Ag2SiS3 [P21/c] by r2SCANh → volume 21.6 Å³ per atom
Mg2Ni2H5 [P4/mmm] by r2SCAN → volume 7.8 Å³ per atom
Be2SiON2 [P63mc] by r2SCAN → volume 7.9 Å³ per atom
Sr4Ir [Fdd2] by r2SCAN → volume 44.6 Å³ per atom